| Compound | Space group | Method | Conventional cell volume (16 atoms) [Å³] |
|---|---|---|---|
| CuAlTe2 | I-42d, #122 | PBEsol | 429.8 |